DFT results

Sc2S3O12 [R32] by DFT (PBE) → volume of the conventional unit cell (hexagonal axes, Z = 3) 784.9 Å³, volume per atom 15.39 Å³
Si2Ge5C [P3m1] by MACE-MPA-0 (machine-learned potential) → unit cell volume 158.6 Å³, number of formula units Z 1